First-principles data

magnesium tin sulfide MgSnS2 [Pmmm]; rSCAN (remark: doubtful: it includes the strain energy of another functional's geometry); formation energy: -0.96 eV per atom
YAs2O4Cl [P42_12]; DFT (r2SCAN); formation energy: -2.13 eV per atom
ZrBe2 [P6/mmm]; DFT (r2SCAN); formation energy: -0.19 eV per atom
Ba-Mg-Sn compound BaMg6Sn4 [P-6m2]; DFT (r2SCAN); formation energy: -0.30 eV per atom
In2Ga2AsSb3 [R-3m]; r²SCAN+D3(BJ)-ATM; formation energy: -0.03 eV per atom
potassium sodium chromium chloride K2NaCrCl6 [Fm-3m]; r²SCAN+U+rVV10; formation energy: -1.90 eV per atom
PbMo6C3Ge4 [R3m]; DFT (PBEsol); formation energy: 0.57 eV per atom
magnesium tantalum nitride MgTa2N4 [Pnma]; DFT (r2SCAN); formation energy: -1.16 eV per atom